DFT results

| crystal | functional | total spin moment [μB per formula unit] |
|---|---|---|
| distorted infinite-layer CaFeO2 | HSE06 | 0.00 |